Simulation summary

Within r²SCAN, CaNbO$_{6}$Sr$_{2}$ in C2/m is found to have an energy above hull of 109 meV/atom, a cohesive energy of 5.87 eV/atom, a states at Fermi level of 0.60 per eV per atom, an unenhanced Sommerfeld coefficient of 14.2 mJ/(mol K²) and a density of 4.66 g/cm³.